Computed values

compound  symmetry  theory  result
CoInCr4Se8  F-43m  r²SCAN  average Co Bader charge 0.77 e; average In Bader charge 1.13 e; average Cr Bader charge 1.26 e; average Se Bader charge -0.87 e
orthorhombic VCrPt2  Cmmm  r²SCAN  average V Bader charge 1.13 e; average Cr Bader charge 0.93 e; average Pt Bader charge -1.03 e
monoclinic Sc4Pd2Zn5  P2/m  r²SCAN  average Sc Bader charge 1.51 e; average Pd Bader charge -1.38 e; average Zn Bader charge -0.66 e
cubic Rb2AgPdF6  Fm-3m  r²SCAN  average Rb Bader charge 0.92 e; average Ag Bader charge 1.00 e; average Pd Bader charge 1.44 e; average F Bader charge -0.71 e